First-principles data

[r²SCAN] CsRb2InBr4 [P2/m]: unit cell volume = 336.8 Å³, number of atoms in the cell = 8, volume per atom = 42.10 Å³
[PBE+U] Zn2BiCo3O8 [R-3m]: volume of the conventional unit cell (hexagonal axes) = 492.7 Å³, number of atoms in the cell = 42, volume per atom = 11.73 Å³
[GGA-PBE] VAl2 [P6/mmm]: conventional cell volume = 44.36 Å³, number of atoms in the cell = 3, volume per atom = 14.79 Å³
[r²SCAN] BaV3S6 [P-1]: unit cell volume = 231.8 Å³, number of formula units Z = 1
[GGA-PBEsol] ordered GeS0.5Se0.5 [Cm]: cell volume V (8 atoms) = 163.7 Å³
[r²SCAN] Sn2SeO3 [R-3m]: unit-cell volume (hexagonal axes) = 615.8 Å³, number of atoms in the cell = 36
[LDA] AlB5N6 [Amm2]: volume of the unit cell = 229.7 Å³, number of formula units Z = 2
[PET-OMat-S (machine-learned potential)] TaNbP2 [P-6m2]: volume of the unit cell = 65.20 Å³, number of formula units Z = 1, volume per atom = 16.30 Å³
[PET-MAD-S 1.6 (machine-learned potential)] Zn2InN [P63/mmc]: unit cell volume = 119.2 Å³, number of atoms in the cell = 8
[GGA-PBEsol] CsCl-type LiPd: unit cell volume = 25.38 Å³, number of formula units Z = 1, volume per atom = 12.69 Å³
[r²SCAN+rVV10] Ca6Bi3O [Cc]: cell volume V (40 atoms) = 1318 Å³
[r²SCAN] GeB2Se4 [I422]: volume of the unit cell (Z = 2) = 278.6 Å³
[r²SCAN] Lu2Mg3O6 [C2/m]: conventional cell volume = 259.2 Å³, number of atoms in the cell = 22, volume per atom = 11.78 Å³
[GGA-PBEsol] n = 2 Ruddlesden–Popper Sr3Ti2O7: unit-cell volume = 305.5 Å³, number of atoms in the cell = 24, volume per atom = 12.73 Å³
[PET-OMat-S (machine-learned potential)] Co2NiGe6 [P-3m1]: volume of the unit cell (Z = 1) = 136.7 Å³
[GGA-PBEsol] Rb2Cs2Zn4As3P [Cm]: unit cell volume = 675.9 Å³, number of formula units Z = 2
[PET-OMat-S (machine-learned potential)] Ti4TlIn3Sn4 [Cm]: volume of the conventional unit cell (Z = 2) = 513.8 Å³, volume per atom = 21.41 Å³
[GGA-PBEsol] orthorhombic copper cadmium germanium sulfide: cell volume V (Z = 2) = 310.2 Å³, volume per atom = 19.39 Å³
[r²SCAN] CoAgCu5 [R3m]: unit cell volume (hexagonal axes) = 259.1 Å³, number of formula units Z = 3
[HSE06] Pb4PBiO [I4mm]: volume of the conventional unit cell = 386.9 Å³, number of formula units Z = 2
[r²SCAN] Mg3Ir2RhIn3 [P-62m]: volume of the conventional unit cell (Z = 1) = 159.5 Å³, volume per atom = 17.73 Å³
[MACE-MPA-0 (machine-learned potential)] LaAgS [P4/nmm]: volume of the conventional unit cell = 172.3 Å³, number of formula units Z = 2
[r²SCAN] Zr2Ag2ZnF14 [C2/m]: cell volume V = 547.4 Å³, number of atoms in the cell = 38
[HSE06] RbKC2 [Cc]: cell volume = 893.8 Å³, number of formula units Z = 8, volume per atom = 27.93 Å³
[optB86b-vdW] Ag5In [P-6m2]: cell volume V = 109.2 Å³, number of atoms in the cell = 6
[PET-OMAD-S (machine-learned potential)] V2In [I4/mmm]: unit cell volume = 93.39 Å³, number of atoms in the cell = 6
[GGA-PBE] Sc2LuAl3O9 [Cmmm]: cell volume V = 295.2 Å³, number of formula units Z = 2
[PET-OMAD-S (machine-learned potential)] magnesium thioaluminate (MgAl2S4) [I-4]: cell volume V = 302.7 Å³, number of atoms in the cell = 14
[HSE06] CdHg3Se2STe [Cm]: cell volume V = 478.5 Å³, number of atoms in the cell = 16
[r²SCAN] HfTi3C4 [Cmmm]: cell volume V = 172.2 Å³, number of formula units Z = 2
[HSE06] Sr2BO3Br [P321]: cell volume (7 atoms) = 160.6 Å³
[GGA-PBE] AgI2 [R-3m]: volume of the unit cell (hexagonal axes) = 789.7 Å³, number of formula units Z = 6, volume per atom = 43.87 Å³